First-principles data

| Crystal | Symmetry | Method | Unit-cell volume [Å³] | Number of formula units Z |
|---|---|---|---|---|
| CsScTe2 | P63/mmc | r2SCAN meta-GGA | 289.4 | 2 |